First-principles data

| crystal | space group | method | result |
|---|---|---|---|
| CaNi2O4 | P2/c | r²SCAN+U | minimum Ni–O interatomic distance 1.86 angstrom; minimum Ca–O interatomic distance 2.29 angstrom |
| tetraphosphorus heptaoxide (P₄O₇) | P2₁/c | r²SCAN+rVV10 | minimum P–O interatomic distance 1.45 angstrom |
| H2 Na3 Np1 O6 | Fdd2 | DFT (r2SCAN) | minimum O–H interatomic distance 0.97 angstrom; minimum Np–O interatomic distance 1.90 angstrom; minimum Na–O interatomic distance 2.27 angstrom |
| potassium magnesium plutonium sulfide (K₂MgPuS₄) | P2/m | DFT (r2SCAN) | minimum Pu–S interatomic distance 2.66 angstrom; minimum Mg–S interatomic distance 2.67 angstrom; minimum K–S interatomic distance 3.17 angstrom |
| intermetallic LaPdCuAu | R3m | DFT (r2SCAN) | minimum Pd–Cu interatomic distance 2.59 angstrom; minimum Cu–Au interatomic distance 2.66 angstrom; minimum La–Pd interatomic distance 3.12 angstrom |
| kambaldaite (NaNi₄(CO₃)₃(OH)₃·3H₂O) | - | r²SCAN+U+rVV10 | minimum H–O interatomic distance 0.97 angstrom; minimum C–O interatomic distance 1.27 angstrom; minimum Ni–O interatomic distance 2.01 angstrom; minimum Na–O interatomic distance 2.30 angstrom |
| YbPtGe2 | Immm | DFT (r2SCAN) | minimum Ge–Ge interatomic distance 2.42 angstrom; minimum Pt–Ge interatomic distance 2.49 angstrom; minimum Yb–Ge interatomic distance 2.99 angstrom; minimum Yb–Pt interatomic distance 3.21 angstrom |
| BaZn(CO3)2 | R-3 | DFT (r2SCAN) | minimum C–O interatomic distance 1.29 angstrom; minimum Zn–O interatomic distance 2.08 angstrom; minimum Ba–O interatomic distance 2.75 angstrom |
| Cu4 Ge1 La1 P2 | P4/nmm | DFT (r2SCAN) | minimum P–P interatomic distance 2.33 angstrom; minimum Cu–P interatomic distance 2.40 angstrom; minimum Cu–Ge interatomic distance 2.45 angstrom; minimum La–P interatomic distance 3.08 angstrom |
| BaPt3GeSb | Cmcm | DFT (r2SCAN) | minimum Pt–Ge interatomic distance 2.37 angstrom; minimum Pt–Sb interatomic distance 2.56 angstrom; minimum Ba–Pt interatomic distance 3.32 angstrom |
| Pd12Cu6Ga | R-3 | DFT (r2SCAN) | minimum Pd–Cu interatomic distance 2.65 angstrom; minimum Pd–Pd interatomic distance 2.67 angstrom; minimum Pd–Ga interatomic distance 2.71 angstrom |
| CsLiTiO3 | Cmcm | DFT (r2SCAN) | minimum Ti–O interatomic distance 1.74 angstrom; minimum Li–O interatomic distance 2.01 angstrom; minimum Cs–O interatomic distance 2.93 angstrom |
| calcium lanthanum nitride (CaLa₃N) | Pm3̄m | r²SCAN+rVV10 | minimum La–N interatomic distance 2.64 angstrom; minimum Ca–La interatomic distance 3.73 angstrom |
| palladium copper boride (Pd₃Cu₃B) | Fd3̄m | DFT (r2SCAN) | minimum Pd–B interatomic distance 2.13 angstrom; minimum Cu–Cu interatomic distance 2.40 angstrom |
| yttrium arsenide (Y₂As) | Cmcm | r²SCAN+rVV10 | minimum Y–As interatomic distance 2.86 angstrom |
| Ge1 H2 K1 | P1 | DFT (r2SCAN) | minimum Ge–H interatomic distance 1.59 angstrom; minimum K–H interatomic distance 2.73 angstrom |
| Rb3KNp2Se6 | C2/m | r²SCAN+rVV10 | minimum Np–Se interatomic distance 2.68 angstrom; minimum K–Se interatomic distance 3.20 angstrom; minimum Rb–Se interatomic distance 3.29 angstrom |
| Ag2PdF5 | Immm | DFT (r2SCAN) | minimum Pd–F interatomic distance 1.96 angstrom; minimum Ag–F interatomic distance 2.48 angstrom |
| Ca2MoO4 | Pbca | r²SCAN+U | minimum Mo–O interatomic distance 2.01 angstrom; minimum Ca–O interatomic distance 2.26 angstrom |
| C₅H₅NS | P2₁/c | r²SCAN+rVV10 | minimum H–N interatomic distance 1.05 angstrom; minimum C–H interatomic distance 1.08 angstrom; minimum C–C interatomic distance 1.37 angstrom; minimum C–S interatomic distance 1.71 angstrom |
| hafnium silicide (Hf₃Si) | Pm3̄n | DFT (r2SCAN) | minimum Hf–Hf interatomic distance 2.69 angstrom; minimum Hf–Si interatomic distance 3.00 angstrom |
| radium cerium indium sulfide (Ra₃CeInS₆) | R3̄c | r²SCAN+rVV10 | minimum In–S interatomic distance 2.66 angstrom; minimum Ce–S interatomic distance 2.86 angstrom; minimum Ra–S interatomic distance 3.25 angstrom |
| intermetallic LaYMgAg | F4̄3m | DFT (r2SCAN) | minimum La–Ag interatomic distance 3.30 angstrom; minimum La–Mg interatomic distance 3.30 angstrom; minimum Y–Mg interatomic distance 3.30 angstrom |
| intermetallic Hf₄Ru₅Ga | P4/mmm | DFT (r2SCAN) | minimum Ru–Ga interatomic distance 2.68 angstrom; minimum Hf–Ru interatomic distance 2.74 angstrom |
| intermetallic Y₅CoZn₄ | P4/mmm | DFT (r2SCAN) | minimum Y–Co interatomic distance 2.98 angstrom; minimum Y–Zn interatomic distance 3.07 angstrom |
| cesium iron scandium sulfide (CsFeScS₃) | Cmcm | DFT (r2SCAN) | minimum Fe–S interatomic distance 2.29 angstrom; minimum Sc–S interatomic distance 2.62 angstrom; minimum Cs–S interatomic distance 3.51 angstrom |
| C₆H₁₀N₁₈O₂ | P1̄ | r²SCAN+rVV10 | minimum H–N interatomic distance 1.01 angstrom; minimum O–N interatomic distance 1.29 angstrom; minimum C–N interatomic distance 1.31 angstrom; minimum N–N interatomic distance 1.31 angstrom |
| intermetallic CaCu₄In₈ | I4/mmm | DFT (r2SCAN) | minimum Cu–In interatomic distance 2.80 angstrom; minimum Ca–In interatomic distance 3.25 angstrom |
| PdPtBi | C2/m | DFT (r2SCAN) | minimum Pd–Pd interatomic distance 2.77 angstrom; minimum Pt–Bi interatomic distance 2.80 angstrom |
| intermetallic Ti₃Pd₄Al | Pmma | DFT (r2SCAN) | minimum Ti–Pd interatomic distance 2.70 angstrom; minimum Pd–Al interatomic distance 2.73 angstrom |
| CaFe6Ge6 | P6/mmm | DFT (r2SCAN) | minimum Ge–Ge interatomic distance 2.50 angstrom; minimum Fe–Ge interatomic distance 2.51 angstrom; minimum Ca–Ge interatomic distance 2.83 angstrom |
| Li4 O4 Po1 | Cmcm | DFT (r2SCAN) | minimum Li–O interatomic distance 1.90 angstrom; minimum Po–O interatomic distance 2.04 angstrom |